Computed values

| Compound | Space group | System | Functional | Result |
|---|---|---|---|---|
| MgHgTe2 | Pmn21 | +1.5% uniaxial strain along [010], other dimensions held | GGA-PBEsol | hole mass (harmonic mean over directions) 0.172 m_e; energy relative to the unstrained cell 1.218 meV/atom; uniaxial stress, positive in tension 0.848 GPa |
| Ag₂MnZrSe₄ | Fmm2 | - | r²SCAN | hole mass (harmonic mean over directions) 0.892 m_e; shear modulus (Hill average) 8.65 GPa; Young's modulus (Hill average) 24.55 GPa; highest zone-centre vibration of the computed cell 262.5 cm⁻¹; largest spin moment on one atom 4.416 μB; Poisson's ratio (Hill average) 0.420 |